intermetallic Ba6Mg2In (Fmmm) by DFT (r2SCAN) => field gradient Vzz (In) -0.52 ×10²¹ V/m², quadrupole coupling size (In) 9.73 MHz
manganese tin oxide (Mn2Sn2O5) (Cmcm) by r2SCAN+U+rVV10 => net moment 0.00 μB per atom
potassium lithium silver selenide (K2LiAgSe2) (Ibam) by r2SCAN+rVV10 shifted to the HSE06 gap => refractive index at 589 nm (along a) 2.33, refractive index at 589 nm (along b) 2.30, refractive index at 589 nm (along c) 2.33
magnesium oxide (MgO) (Ibam), neutral H interstitial defect, 48-atom simulation cell, Mg-rich chemical potentials by vdW-DF3-opt2 (remark: doubtful: it includes the strain energy of another functional's geometry) => defect formation energy 2.22 eV